First-principles data

[r²SCAN] MnFePtNi5 (Amm2) (remark: another spin order may be lower): total spin moment = 10.75 μB/formula unit
[r²SCAN] ScMnSb (P4/nmm): total spin moment = 3.2 μB/formula unit
[r²SCAN] Ca3N2 (F-43m): total spin moment = 0.00 μB/formula unit
[r²SCAN] CsK2LiGe3Si (Pnma): total spin moment = 0.00 μB/formula unit
[r²SCAN] Bi2(SeO4)3 (R-3): total spin moment = 0.00 μB/formula unit
[r2SCAN+rVV10] LaNbV2Se5 (P1): total spin moment = 0.02 μB/formula unit
[HSE] KErTe2 (R-3m) (remark: other calculations of this phase find no net moment): total spin moment = 3.0 μB/formula unit
[r²SCAN] Hf3MnN (Cmcm): total spin moment = 0.00 μB/formula unit
[r²SCAN] Rb24Pb7AsF48 (P1) (remark: the magnetic order is undecided): total spin moment = 1.00 μB/formula unit
[r2SCAN+rVV10] Y4CN (Imma): total spin moment = 0.00 μB/formula unit
[r²SCAN] LiCu7Ga8O16 (P1): total spin moment = 0.00 μB/formula unit
[r²SCAN] ThOs4B4 (P4_2/n): total spin moment = 0.00 μB/formula unit
[r2SCAN+rVV10] InGa2AlO6 (P2_1/c): total spin moment = 0.00 μB/formula unit
[r2SCAN+rVV10] BaSnI4 (C2/m): total spin moment = 0.00 μB/formula unit
[GGA-PBE] BaCu2SiSe4 (Ama2): total spin moment = 0.00 μB/formula unit
[r2SCAN+rVV10] InSiTe3 (P-31m): total spin moment = 0.00 μB/formula unit
[PBEsol+SOC] Ce2S2Te (P-3m1) (remark: other calculations of this phase find no net moment): total spin moment = 1.89 μB/formula unit
[GGA-PBE] Ta3V2B3 (P63/mcm): total spin moment = 0.00 μB/formula unit
[BEEF-vdW] RuNi2AgCu4 (R-3m) (remark: another spin order may be lower): total spin moment = 1.88 μB/formula unit
[r²SCAN] CsRuAs (P4/nmm): total spin moment = 0.00 μB/formula unit
[r²SCAN] Y2MnRh4As3 (P-4m2): total spin moment = 0.00 μB/formula unit
[rMS-RPBEl] IrCo7 (Fm-3m): total spin moment = 13.68 μB/formula unit
[GGA-PBEsol] Rb2KFeF5 (P-421m): total spin moment = 0.00 μB/formula unit
[GGA-PBEsol] WCo2Si (Fm-3m) (remark: another spin order may be lower): total spin moment = 0.88 μB/formula unit
[WC] MnPtPdNi (Pmmm): total spin moment = 4.72 μB/formula unit
[PBE+U] Ca2IrNiO6 (P2_1/c): total spin moment = 0.00 μB/formula unit
[r2SCAN+rVV10] C6H14Mn2N2O10P2 (P2_1/c): total spin moment = 0.00 μB/formula unit
[r2SCAN+U] Mn2MoO6 (Aea2): total spin moment = 0.00 μB/formula unit
[TASK] Eu2CN2Cl2 (C2/m): total spin moment = 14.0 μB/formula unit
[GGA-PBEsol] Hf6Zr7AsN12 (P-6m2): total spin moment = 0.00 μB/formula unit
[HSE] V4O9(OH) (Aem2): total spin moment = 0.00 μB/formula unit
[r²SCAN] Ti20Ta4C12N (P-3m1): total spin moment = 0.00 μB/formula unit